Computed values

Formula; Symmetry; Method; Result
Mn3O6Rb; Cm; DFT-r2SCAN; volume of the unit cell (20 atoms) 291.4 Å³
AgF4Na2; Cmmm; DFT-PBEsol; volume of the unit cell (Z = 2) 215.1 Å³